Crystal & Symmetry & System & Method & Remark & Result & experiment \\
\hline
amorphous Ge28Sb19Se27Te26 & - & - & r2SCAN+rVV10 & a learned potential made the glass; this method failed its lab check; its conductivities tend to be low & Allen–Feldman thermal conductivity κAF at T = 100 K 0.150 W/(m·K); Allen–Feldman thermal conductivity κAF at T = 150 K 0.157 W/(m·K); Allen–Feldman thermal conductivity κAF at T = 200 K 0.160 W/(m·K); Allen–Feldman thermal conductivity κAF at T = 250 K 0.161 W/(m·K); Allen–Feldman thermal conductivity κAF at T = 400 K 0.163 W/(m·K); Allen–Feldman thermal conductivity κAF at T = 500 K 0.163 W/(m·K) & - \\
P63/mmc MnSb(10-11) on P63/mmc InSe(0001) & - & - & r2SCAN+rVV10 & this method failed a lab check: work of separation & work of separation 0.71 J/m^2 & - \\
Ni5Cu2 & C2/m, #12 & - & hybrid DFT (HSE06) & - & theoretical band gap Eg 0.0 eV & - \\
a-Te0.6Ge0.4 & - & - & r2SCAN+rVV10 & a learned potential made the glass & phonon heat capacity Cv(100 K) in the harmonic approximation 0.188 J/(g K); phonon heat capacity Cv(150 K) in the harmonic approximation 0.211 J/(g K); phonon heat capacity Cv(200 K) in the harmonic approximation 0.221 J/(g K); phonon heat capacity Cv(250 K) in the harmonic approximation 0.226 J/(g K); phonon heat capacity Cv(300 K) in the harmonic approximation 0.229 J/(g K); phonon heat capacity Cv(400 K) in the harmonic approximation 0.232 J/(g K) & - \\
La3AlTe6 & Cmc21, #36 & - & strained cells' stresses (r2SCAN+rVV10) & - & AMSET input longitudinal modulus 64 GPa & - \\
TlAlP2O7 & P21/c & - & DFT (r2SCAN) & - & P–O nearest-neighbor distance 1.49 Å; Al–O nearest-neighbor distance 1.86 Å; Tl–O nearest-neighbor distance 2.81 Å & - \\
La3SnO3 & C2/m & (010) surface, ending in La3SnO3 over La3SnO3 & DFT (r2SCAN) & - & surface energy γ 0.9 J/m^2 & - \\
MgBr2 & R-3m, #166 & - & DSH & - & theoretical band gap Eg 7.2 eV & MgBr2 (P-3m1): band gap 8.2 eV \\
parascandolaite (KMgF3) & - & - & hybrid DFT (HSE06) & - & theoretical direct gap Eg^dir 9.76 eV & - \\
MgAgZn2 & P4mm & - & DFT (r2SCAN) & - & CIE L* 92; colour parameter a* -2; colour coordinate b* -1; CIE 1976 a,b chroma 2 & - \\
CuS2O6F2 & P-1 & - & r2SCAN+U+rVV10 & - & Cu 3d electron count per atom (filled states) 9.1; normalized first moment of the occupied Cu 3d projected density of states about the VBM -3.24 eV; S 3p electron count per atom (filled states) 1.3; normalized first moment of the occupied S 3p projected density of states about the VBM -6.59 eV; O 2p electron count per atom (filled states) 4.9; normalized first moment of the occupied O 2p projected density of states about the VBM -3.24 eV & - \\
(H3O)Al(H5O2)F5·2H2O & Pc & - & hybrid DFT (HSE06) & - & theoretical direct gap Eg^dir 8.54 eV; theoretical band gap in the presence of spin-orbit coupling 8.48 eV & - \\
C12H6N18ORb2 & C2/c & - & r2SCAN+rVV10 & - & bulk modulus divided by modulus of rigidity 2.89; longitudinal acoustic velocity 3.87 km/s; transverse sound velocity 1.88 km/s; Debye sound velocity vD 2.11 km/s; Debye temperature 269 K; lower limit of lattice thermal conductivity 0.78 W/(m·K) & - \\
Na4GaBr5 & C2/m, #12 & - & r2SCAN+rVV10 & - & me* 1.00 m_e & - \\
zincblende ZnO & - & H_O, 1 in 16 & DFT (PBEsol) & doubtful & substitutional energy 4.1 eV & - \\
CuInSe2(101) [I-42d]/AgInS2(101) [I-42d] interface & - & - & r2SCAN+rVV10 with dielectric-dependent hybrid r2SCAN band edges & not checked against measurements & valence-band offset (CuInSe2 minus AgInS2) 0.78 eV; conduction-band offset (CuInSe2 minus AgInS2) -0.20 eV & - \\
MoSiC2 & R3m, #160 & - & DFT (PBEsol) & - & B0 223 GPa & - \\
Zn4TeSe3 & P-43m, #215 & (110) surface plane, Zn2Se2 termination above Zn2TeSe and, on the other side, Zn2TeSe termination above Zn2Se2 & r2SCAN+rVV10 & - & average surface energy 0.49 J/m^2; half the trace of the mean surface stress tensor (tensile positive) 0.4 N/m & - \\
Hf4Ru7Ge6 & Im-3m, #229 & - & DFT (r2SCAN) & - & lattice parameter a 8.105 Å & - \\
Mg7Ni2Mn7O16 & P-42m, #111 & - & r2SCAN+U & - & B0 168 GPa & - \\
RuRh4Al5 & P4/mmm, #123 & - & MACE-MPA-0 (machine-learned potential) & - & lowest optical-branch frequency at the BZ center (negative for an imaginary mode) 78.72 1/cm & - \\
KNa3Cu2As2 & Pm & - & DFT (r2SCAN) & - & me* 0.27 m_e & - \\
LiCo2Si & Fm-3m, #225 & - & DFT (r2SCAN) & - & B0 192 GPa & - \\
Sc3MgIn2 & C2/m, #12 & (11-4) surface plane, Sc3MgIn2 termination above Sc3MgIn2 & DFT (r2SCAN) & - & surface energy γ 1.1 J/m^2 & - \\